DFT results

Within SevenNet-l3i5+D3(BJ) (machine-learned potential), BaAg2SnS3Te (P1, No. 1) is found to have a unit cell volume of 208.4 Å³, a number of formula units Z of 1 and a volume per atom of 26.04 Å³.
Within PBEsol, Ca2IrRhN2 (Pmmm, No. 47) is found to have a unit cell volume of 94.39 Å³, a number of formula units Z of 1 and a volume per atom of 15.73 Å³.
MoCo3 (Pm-3m, No. 221) was studied in r²SCAN (remark: doubtful), where its unit cell volume equals 45.23 Å³ and its number of atoms in the cell equals 4.
W2TeO9 (Cmmm, No. 65) was studied in PET-OMat-S (machine-learned potential), where its unit cell volume equals 369.3 Å³ and its number of formula units Z equals 2.
Within LDA, CsAg2I3 (Immm) is found to have a unit cell volume of 417.1 Å³ and a number of formula units Z of 2.
ScAlN2 (R3m) was studied in r²SCAN, where its unit cell volume (hexagonal axes) equals 149.5 Å³ and its number of formula units Z equals 3.
RbMgAgTe2 (I-4m2, No. 119) was studied in r²SCAN, where its unit cell volume (Z = 2) equals 323.0 Å³ and its volume per atom equals 32.30 Å³.
Within MACE-MPA-0 (machine-learned potential), Zr2N2O (I4/mmm) is found to have a unit cell volume of 182.8 Å³ and a number of formula units Z of 2.